Calculated properties

* Li2BaPt3P3 (P-6m2): GGA-PBEsol magnetic moment per formula unit 0.00 μB
* Nb4FeC2 (Cmcm): r2SCAN meta-GGA magnetic moment per formula unit 1.70 μB
* MnFe2Pt2Ni5 (P4mm): GGA-PBEsol (remark: another spin order may be lower) magnetic moment per formula unit 11.91 μB
* Hg30Be8SnTcSe40 (P1): r²SCAN+rVV10 (remark: the magnetic order is undecided) magnetic moment per formula unit 5.00 μB
* La2NiAlO6 (C2/m): r²SCAN+U magnetic moment per formula unit 1.0 μB
* TiInC (P3m1): r2SCAN meta-GGA magnetic moment per formula unit 0.00 μB
* PbBi4Ge5O18 (P1): r²SCANh magnetic moment per formula unit 0.00 μB
* hafnium disulfide (HfS2) (I4/m): r2SCAN meta-GGA magnetic moment per formula unit 0.00 μB
* TlFe2F7 (Ima2): r²SCAN+U magnetic moment per formula unit 0.00 μB
* Cs2Be2O3 (P2_1/c): r²SCAN+rVV10 magnetic moment per formula unit 0.00 μB
* V12As7 (P-6): r2SCAN meta-GGA magnetic moment per formula unit 0.55 μB
* TlSb (C2/m): rev-vdW-DF2 magnetic moment per formula unit 0.00 μB
* CsGeICl2 (Cm): r2SCAN meta-GGA magnetic moment per formula unit 0.00 μB
* Be5BO5N (P3m1): r2SCAN meta-GGA magnetic moment per formula unit 0.00 μB
* CrVCl2F4 (C2/c): r²SCAN+U magnetic moment per formula unit 0.00 μB
* Mg2InAsN4 (Pmn2_1): HSE06 hybrid DFT magnetic moment per formula unit 0.00 μB
* silver diphosphide (AgP2) (P2_1/c): r2SCAN meta-GGA magnetic moment per formula unit 0.00 μB
* Ba5H2O2I4 (Ama2): r²SCAN+rVV10 magnetic moment per formula unit 0.00 μB
* InPO4 (I41/amd): r2SCAN meta-GGA magnetic moment per formula unit 0.00 μB
* C15 TaV2 (Fd-3m): r2SCAN meta-GGA magnetic moment per formula unit 0.00 μB
* AgPb16Zr12Ti3O48 (P1): r2SCAN meta-GGA (remark: the magnetic order is undecided) magnetic moment per formula unit 1.00 μB
* Ni8MnAlO8(BO3)2 (Pm): HSE06 hybrid DFT magnetic moment per formula unit 4.00 μB
* Tl4TeO5 (P1): r²SCAN+rVV10 magnetic moment per formula unit 0.00 μB
* RbAlSe2 (C2/c): r²SCAN+rVV10 magnetic moment per formula unit 0.00 μB